Computed values

r2SCAN meta-GGA predicts that Sr2Mg6Zn (No. 12) has a real part of the dielectric function at 633 nm of -15 and an Im(ε) at 633 nm of 11. r2SCAN meta-GGA predicts that K2NaGdF6 (Fm-3m) has a saturation magnetic polarisation Js of 0.48 T.